Task: estimate the DD-RSH-CAM result for Zr on Dy's site in Dy3CuGeSe7 (P63) (remark: 4f levels left out).
Answer: (0/+) defect level above the top of the valence band 1.70 eV and (0/+) defect level below the bottom of the conduction band 0.58 eV